PET-OMat-S (machine-learned potential) run on MnAgO2 in P63/mmc (remark: not the ground state) finished: unit cell volume (16 atoms) = 208.1 Å³, volume per atom = 13.01 Å³
r2SCAN+D3(BJ)-ATM run on Al3Ir3ZrHf2Mg3 in Imm2 finished: cell volume (24 atoms) = 389.6 Å³, volume per atom = 16.23 Å³
DFT (r2SCAN) run on IrBi8O15 in Cm finished: cell volume V (Z = 2) = 757.9 Å³, volume per atom = 15.79 Å³
rVV10 run on rock salt CaO finished: conventional cell volume = 112.2 Å³, number of formula units Z = 4
rigid-ion Morse (force field) run on SnZn2GeO6 in R3 finished: volume of the conventional unit cell (hexagonal axes) = 306.4 Å³, number of formula units Z = 3
DFT (PBEsol) run on CdZn4O5 in Cm finished: unit cell volume (20 atoms) = 252.0 Å³
hybrid DFT (HSE06) run on cuprite (Cu2O) finished: unit cell volume = 78.48 Å³, number of formula units Z = 2
PET-OMAD-S (machine-learned potential) run on CuInRb2Cl6 in Fm-3m finished: volume of the unit cell (40 atoms) = 998.4 Å³
PET-OMAD-S (machine-learned potential) run on SnO2 in P3121 finished: cell volume V = 148.3 Å³, number of formula units Z = 3
hybrid DFT (HSE06) run on Sr3S2Se in P-3m1 finished: unit cell volume = 171.6 Å³, number of formula units Z = 1
r2SCANh run on pyrochlore Zr2Gd2O7 finished: volume of the unit cell = 1177 Å³, number of atoms in the cell = 88, volume per atom = 13.37 Å³
MACE-MPA-0 (machine-learned potential) run on ordered Ta0.5Nb0.5 in Pm-3m finished: unit-cell volume = 36.54 Å³, number of atoms in the cell = 2, volume per atom = 18.27 Å³
DFT (r2SCAN) run on Ni4HfP2 in P42/mnm finished: conventional cell volume (Z = 2) = 166.7 Å³
r2SCAN+rVV10 run on Rb6AlAs3 in P21/m finished: cell volume (20 atoms) = 676.4 Å³, volume per atom = 33.82 Å³
SevenNet-l3i5 (machine-learned potential) run on In2BiRbCl6 in R3 finished: volume of the unit cell (hexagonal axes) = 1124 Å³, number of atoms in the cell = 30
DFT (PBEsol) run on α-AlPO4 finished: unit cell volume = 236.6 Å³, number of atoms in the cell = 18
MACE-MPA-0 (machine-learned potential) run on Pd2Co2Si3Ge in Pm finished: cell volume = 108.8 Å³, number of formula units Z = 1
DFT (r2SCAN) run on CoK2I4 in P21/m finished: cell volume = 582.5 Å³, number of atoms in the cell = 14
DFT (r2SCAN) run on GeSi7 in P-4m2 finished: unit cell volume = 163.2 Å³, number of formula units Z = 1, volume per atom = 20.40 Å³
PET-OMat-S (machine-learned potential) run on Ti3N4 in Pnma finished: unit-cell volume = 284.3 Å³, number of atoms in the cell = 28
DFT (r2SCAN) run on Mo2Nb3Ta2 in R-3m finished: conventional cell volume (hexagonal axes, 21 atoms) = 361.6 Å³
r2SCAN+U run on AlFeSrO4 in P63 finished: cell volume V (Z = 2) = 206.4 Å³
SevenNet-l3i5 (machine-learned potential) run on GaHfZr2N4 in P2/m finished: unit-cell volume (Z = 1) = 94.04 Å³
MACE-MPA-0 (machine-learned potential) run on HfTi3Si4 in Pmmm finished: cell volume = 121.9 Å³, number of formula units Z = 1
DFT (PBEsol) run on CdSr4 in Pm-3m finished: conventional cell volume = 253.2 Å³, number of formula units Z = 1
DFT (r2SCAN) run on ZrTi4N4 in I4/m finished: volume of the unit cell (18 atoms) = 199.1 Å³
DFT (r2SCAN) run on B2 PtSc in Pm-3m finished: volume of the conventional unit cell (Z = 1) = 35.53 Å³
MACE-MPA-0 (machine-learned potential) run on CdPb2Se3 in P-3m1 finished: unit cell volume = 166.6 Å³, number of atoms in the cell = 6
DFT (r2SCAN) run on YZnAl in P-62m finished: cell volume V = 180.8 Å³, number of formula units Z = 3
mBEEF run on Nb3Ta3C4 in Amm2 finished: conventional cell volume = 235.9 Å³, number of formula units Z = 2, volume per atom = 11.80 Å³
PET-MAD-S 1.6 (machine-learned potential) run on AgGeSiP3 in Cm finished: conventional cell volume (Z = 2) = 241.9 Å³
DFT (r2SCAN) run on Al4Ga4OsRu3 in P4mm finished: volume of the conventional unit cell (12 atoms) = 166.3 Å³